amorphous W63Ti19Al18; r²SCAN (remark: a learned potential made the glass; some cells are partly ordered); Kubo–Greenwood ρdc at 300 K: 163 μΩ·cm
glassy W51Y20Zr17Al12; r²SCAN (remark: a learned potential made the glass); Kubo–Greenwood ρdc at 300 K: 182 μΩ·cm
W0.6Si0.4 glass; r²SCAN (remark: a learned potential made the glass); Kubo–Greenwood ρdc at 300 K: 193 μΩ·cm